DFT results

Formula	Symmetry	Method	Average volume per atom [Å³/atom]
intermetallic Na3ScAg2	P4/mmm	GGA-PBE	26.6